tetrafluorophosphorane [P2₁/c, no. 14], element: P, hole: whole | r2SCAN, with a whole hole | first inflection of the P K edge with a whole hole: 2151.2 eV | first peak of the P K edge with a whole hole: 2151.6 eV | cross-section at the first peak of the P K edge with a whole hole: 0.621 Mb | tallest peak of the P K edge with a whole hole: 2151.6 eV